Calculated properties

R-3m YOF(0001) on P-3m1 ZrSe2(0001) was studied in r2SCAN+rVV10 with HSE06 band edges, where its barrier height for holes going from YOF to ZrSe2 equals -1.25 eV and its barrier height for electrons going from ZrSe2 to YOF equals 4.56 eV.
Within r²SCAN, PrO3H3 (P63/m) is found to have a modulus of rigidity (G) of 24.8 GPa, a Young's modulus of 66.4 GPa, a Poisson's ratio of 0.34, a crystal density of 4.63 g cm⁻³, a bulk modulus (K) of 67.4 GPa and a universal anisotropy index A^U of 0.83. Experimentally, PrO3H3 (P63/m) has a density of 4.69 g/cm³.
Within r2SCAN with spin–orbit coupling, holes in BiGeTe3 (C2/m) (remark: The undoped crystal's own electrons and holes change the coefficient by 10 μV/K or more up to 10²⁰ per cm³ at 300 K, up to 10²¹ at 600 K and up to 10²¹ at 900 K, and the second set's often at heavier doping and lower temperature too. Those values, of which some even have their sign reversed, hang on the overlap, and on giving electrons and holes the same relaxation time. r2SCAN can close a real gap. HSE06 gives these bands no gap) is found to have a Seebeck coefficient at room temperature and a carrier concentration of 1e+20 cm⁻³ of 64 uV/K and a Seebeck coefficient at room temperature and a carrier concentration of 1e+21 cm⁻³ of 41 uV/K.
Within r2SCAN+rVV10, YAgKCl6 (C2) is found to have an energy above the convex hull of 51 meV/atom, a cohesion energy of 3.70 eV/atom and a crystal density of 2.83 g cm⁻³.
Within r²SCAN, LaZr2F11 (Ibam) is found to have a u_rms(F) along a at 298 K of 0.122 angstrom, a root mean square displacement (RMSD) of F along the crystallographic b axis at 298 K of 0.138 angstrom and a u_rms of F along c at 298 K of 0.162 angstrom.
Within HSE06+D3, C9H8ClNO3 (P-1) is found to have a maximum first-shell N–neighbour separation r_max of 1.373 angstrom.
ScNaGeTe3 (P21/m) was studied in r2SCAN+rVV10, where its electric field gradient (EFG) Vzz at sodium nuclei equals 0.59 ×10²¹ V/m², its Na quadrupolar asymmetry parameter ηQ equals 0.01, its magnitude of CQ(Na) equals 1.47 MHz, its max. NQR freq. (Na) equals 0.737 MHz, its electric field gradient (EFG) Vzz at scandium nuclei equals -0.74 ×10²¹ V/m² and its Sc quadrupolar asymmetry parameter ηQ equals 0.03.
Within r²SCAN, PtPdRhSc (Pmmm) is found to have an occupation n_5d per Pt atom of 9.0 and an occupied Pt 5d band centre relative to EF of -3.37 eV.
Within r²SCAN, RuAsP (Pmn21) (at 600 K) is found to have a third-order force as a percentage of the second-order force for classical thermal displacements of 16, a four-phonon percentage of the total scattering rate of heat-carrying phonons of 5 and a coherences' conductivity κC as a percentage of total lattice thermal conductivity of 1.
CuRhCa3 (P21/m) was studied in PET-OMAD-S (machine-learned potential) (remark: without LO-TO splitting), where its ω_max(Γ) equals 244 1/cm.
Within HSE06 with spin–orbit coupling, electrons as charge carriers in Al6Sr4O12Te sodalite is found to have a largest ratio of power factor to scattering time at room temperature of 2.5 ×10¹⁰ W/(m K² s), a largest ratio of power factor to scattering time at 600 K of 7.0 ×10¹⁰ W/(m K² s) and a largest ratio of power factor to scattering time at 900 K of 13 ×10¹⁰ W/(m K² s).
Cu2RhHf (I4/mmm) was studied in r²SCAN, where its electric field gradient (EFG) Vzz at hafnium nuclei equals 5.42 ×10²¹ V/m², its Hf quadrupolar asymmetry parameter ηQ equals 0.00, its magnitude of CQ(Hf) equals 442 MHz, its max. NQR freq. (Hf) equals 94.7 MHz, its electric field gradient (EFG) Vzz at rhodium nuclei equals -16.1 ×10²¹ V/m² and its Rh quadrupolar asymmetry parameter ηQ equals 0.00.
a (01-18)-oriented Ga2Nd2Te surface (R-3m) was studied in r²SCAN, where its surface energy equals 0.95 J m⁻².
Within r2SCAN+rVV10, BeCd3Se4 (P-43m) (at 300 K) is found to have an upper cut-off frequency enclosing 50% of the integrated spectral thermal conductivity κ(ω) for 100 nm grains of 45 1/cm and an upper cut-off frequency enclosing 90% of the integrated spectral thermal conductivity κ(ω) for 100 nm grains of 88 1/cm.
Within rev-vdW-DF2, InGaTeS (R3m) (Cm order with 100% unlike pairs) is found to have an atomic volume of 28.8 Å³/atom.
Ag3VSe3S (R3m) was studied in r2SCAN+rVV10, where its hole effective mass in the ab plane equals 0.82 m0 and its mh* along c equals 0.84 m0.
Within r²SCAN, YFe3Ge2 (P63/mmc) is found to have a bare conduction-electron plasma energy Ep of 3.82 eV, a minimum Drude plasma frequency over polarization directions of 2.16 eV, a lowest plasmon excitation energy of 16.38 eV, a plasmonic figure of merit −ε′/ε″ at 633 nm of 0.27, a solar absorptance of an opaque sample of 43 % and a T_vis of a 10 nm film of 31 %.
The 119Sn nuclear gamma resonance (NGR) spectrum of SnTi3 (I4/mmm) was studied in r²SCAN, where its isomeric shift of Sn referred to CaSnO3 or SnO2 equals 1.51 mm/s, its quadrupole splitting ΔEQ of Sn equals -0.18 mm/s, its electric field gradient (EFG) Vzz at tin nuclei equals 2.13 ×10²¹ V/m² and its Sn quadrupolar asymmetry parameter ηQ equals 0.20.
Within r2SCAN with HSE06 band edges, the point defect N(O) in ferroelectric TaLiO3 (in the growth that favours it most) is found to have a formation energy (charge +3, Fermi level at VBM) of -3.51 eV, a formation energy (charge +2, Fermi level at VBM) of -1.73 eV, a formation energy (charge 0, Fermi level at VBM) of 2.53 eV and a formation energy (charge -1, Fermi level at VBM) of 4.65 eV.
Within HSE06, C4H12CuN10O8 (P21/c) is found to have a computed direct band gap of 2.86 eV.
RhLiAgNaH6 (F-43m) was studied in LDA, where its formation enthalpy equals -0.31 eV/atom.
Within r2SCAN+rVV10 with HSE06 band edges, the point defect Si(Al) in Al4GaSb5 (Imm2) (site 4d at 0 0.4 0.0, in the growth that favours it most) (remark: further charges may be stable) is found to have a formation energy with the Fermi level at midgap of 0.88 eV.
Within r²SCAN, Fe2VAl (P4/mmm) is found to have a total magnetic moment per atom of 0.00 μB per atom.
A nearest-neighbor Al(Hf)–v(O) pair in o-HfO2 (Pca21) was studied in HSE06 (remark: shallow levels aren't counted), where its highest stable charge state q_max equals 2 e and its most negative stable charge state equals -3 e.